Computed values

| formula | symmetry | system | method | result |
|---|---|---|---|---|
| SrPt2Al2 | I4/mmm | (001) surface, ending in half a plane of Sr over Pt | r2SCAN | work function φ 2.23 eV |
| UReO6 | P2_1/c, monoclinic | - | r2SCAN+rVV10 | atomic volume 15.7 Å³/atom |